Compound	Symmetry	System	Functional	Result
perovskite ScCrO$_{3}$	-	-	r²SCAN+U	energy above hull (E$_{hull}$) 23 meV per atom; density ρ 4.83 g/cm³
SrTa$_{4}$O$_{11}$	P6$_{3}$22	O 1s core-level photoemission, reference: IrO2, in space group 136	r2SCAN meta-GGA	core-electron binding energy (CEBE) measured from the VB top 527.81 eV; core-level ΔE$_{b}$ -2.19 eV; initial-state contribution to the core-level shift -3.65 eV; final-state contribution to the core-level shift 1.46 eV
HfZr3Zn4	P4/mmm	-	r2SCAN meta-GGA	5d orbital population per Hf atom (occupied states) 3.6; band center ε_5d − E$_{F}$ of occupied Hf states -1.98 eV; 4d orbital population per Zr atom (occupied states) 3.5; band center ε_4d − E$_{F}$ of occupied Zr states -1.72 eV; 3d orbital population per Zn atom (occupied states) 9.9; band center ε_3d − E$_{F}$ of occupied Zn states -7.33 eV
RbHSe	P$\bar{1}$	-	DFT (PBEsol)	lattice constant c 7.046 Å; density ρ 3.258 g/cm³; average nearest-neighbour interatomic distance 2.024 Å; mean separation ⟨d⟩ between rubidium and its 10 closest neighbors 3.415 Å